| Formula | Symmetry | Theory | Unit-cell volume (Z = 1) [Å³] | Volume per atom [Å³] |
|---|---|---|---|---|
| IrCo12Ga3 | P4/mmm | GGA-PBEsol | 178.0 | 11.12 |